Computed values

According to r²SCAN+rVV10 shifted to the HSE06 gap, C<sub>6</sub>H<sub>8</sub>BrN [Pnma, No. 62] has an onset of direct absorption at 1 per μm of 3.85 eV, a calculated onset above band gap of 0.00 eV, an onset of direct absorption at 10 per μm of 3.93 eV, a direct absorption at 589 nm of 0.00 per μm and an efficiency of an ideal solar cell 0.5 μm thick by direct absorption of 0.1 %.
According to HSE06, Ba2Ir3O8 [C2/m] has a calculated least direct gap of 1.39 eV.
According to r2SCAN, Sn<sub>5</sub>Ti<sub>2</sub>Hf<sub>9</sub>O<sub>32</sub> [P2, No. 3] has a bulk modulus of 195 GPa.
According to r2SCAN, Sr2Pb2HoCu3O8 [P4/mmm] (remark: 4f levels left out; 4f moments left out) has a gap slope with pressure of -1.6 meV/GPa, a calculated gap slope with log volume of 0.18 eV, a log moment slope with log volume of 0.28 and a hydrostatic bulk modulus of 114 GPa.